{"compound": "FeMn3Nb2Ta2", "space_group": "Pmm2, #25", "system": "(4,4) superlattice", "method": "PBEsol+DMFT", "Sommerfeld coefficient γ [mJ/(mol K²)]": 20.248}
{"compound": "CaRu2GeAs", "space_group": "I4mm", "system": "-0.5% biaxial strain in the (100) plane", "method": "PBEsol+DMFT", "Sommerfeld coefficient γ [mJ/(mol K²)]": 7.340}
{"compound": "Ga2Nb2ZrHf", "space_group": "P4/nmm, #129", "method": "PBEsol+DMFT", "Sommerfeld coefficient γ [mJ/(mol K²)]": 12.804}
{"compound": "V5MnFe4", "space_group": "P4/mmm", "system": "+1.5% biaxial strain in the (001) plane", "method": "PBEsol+DMFT", "Sommerfeld coefficient γ [mJ/(mol K²)]": 77.57}
{"compound": "(100)-oriented BiCuO3 surface", "space_group": "Pnma, #62", "system": "9.9 Å slab", "method": "PBEsol+DMFT", "Sommerfeld coefficient γ [mJ/(mol K²)]": 7.485}
{"compound": "Ni4Au5", "space_group": "C2/m, #12", "method": "PBEsol+DMFT", "Sommerfeld coefficient γ [mJ/(mol K²)]": 54.828}
{"compound": "VP4 (vanadium tetraphosphide)", "space_group": "C2/m, #12", "system": "(001) facet, 19.5 Å slab", "method": "PBEsol+DMFT", "Sommerfeld coefficient γ [mJ/(mol K²)]": 6.450}
{"compound": "(10-10)-oriented VMoC2 surface", "space_group": "P-3m1, #164", "system": "5.0 Å slab", "method": "PBEsol+DMFT", "Sommerfeld coefficient γ [mJ/(mol K²)]": 4.096}
{"compound": "NbP2 (niobium diphosphide)", "space_group": "C2/m, #12", "system": "(001) biaxial strain, ε = -1%", "method": "PBEsol+DMFT", "Sommerfeld coefficient γ [mJ/(mol K²)]": 0.357}
{"compound": "ZrNb2N3", "space_group": "R32", "method": "PBEsol+DMFT", "Sommerfeld coefficient γ [mJ/(mol K²)]": 4.902}
{"compound": "ZnFe4Ti", "space_group": "F-43m, #216", "method": "PBEsol+DMFT", "Sommerfeld coefficient γ [mJ/(mol K²)]": 71.28}
{"compound": "Ru3NiAl6", "space_group": "Amm2", "method": "PBEsol+DMFT", "Sommerfeld coefficient γ [mJ/(mol K²)]": 11.59}
{"compound": "(100)-oriented CoIrTi6 surface", "space_group": "I4/mmm, #139", "system": "4.3 Å slab", "method": "PBEsol+DMFT", "Sommerfeld coefficient γ [mJ/(mol K²)]": 33.856}
{"compound": "PtVHf2", "space_group": "P4/mmm, #123", "method": "PBEsol+DMFT", "Sommerfeld coefficient γ [mJ/(mol K²)]": 17.528}
{"compound": "CoIrNiPtCu6", "space_group": "P1", "system": "2 + 2 superlattice", "method": "PBEsol+DMFT", "Sommerfeld coefficient γ [mJ/(mol K²)]": 44.82}
{"compound": "Zr4Ti3HfO4", "space_group": "P3m1, #156", "method": "PBEsol+DMFT", "Sommerfeld coefficient γ [mJ/(mol K²)]": 10.07}
{"compound": "Co3FeAl4", "space_group": "P4/mmm", "method": "PBEsol+DMFT", "Sommerfeld coefficient γ [mJ/(mol K²)]": 12.240}
{"compound": "Co6TiTa", "space_group": "Pmm2, #25", "system": "(001) biaxial strain, ε = -2%", "method": "PBEsol+DMFT", "Sommerfeld coefficient γ [mJ/(mol K²)]": 39.776}
{"compound": "W3Ti2N5", "space_group": "P-6m2, #187", "method": "PBEsol+DMFT", "Sommerfeld coefficient γ [mJ/(mol K²)]": 6.92}
{"compound": "Ir2Ru3Sc6", "space_group": "Immm, #71", "method": "PBEsol+DMFT", "Sommerfeld coefficient γ [mJ/(mol K²)]": 15.06}
{"compound": "Rh3PtCo4", "space_group": "R3m, #160", "method": "PBEsol+DMFT", "Sommerfeld coefficient γ [mJ/(mol K²)]": 90.40}
{"compound": "FePSe4", "space_group": "C2/m", "method": "PBEsol+DMFT", "Sommerfeld coefficient γ [mJ/(mol K²)]": 55.518}
{"compound": "NbN (niobium(III) nitride)", "space_group": "Pm-3m, #221", "expt.": "NbN (phase not stated): Sommerfeld coefficient = 2.6 mJ/(mol K²) (low-temperature specific heat)", "method": "PBEsol+DMFT", "Sommerfeld coefficient γ [mJ/(mol K²)]": 4.760}
{"compound": "bcc columbium (Nb)", "expt.": "Sommerfeld coefficient = 7.8 mJ/(mol K²) (normal state, low-temperature specific heat)", "method": "PBEsol+DMFT", "Sommerfeld coefficient γ [mJ/(mol K²)]": 3.906}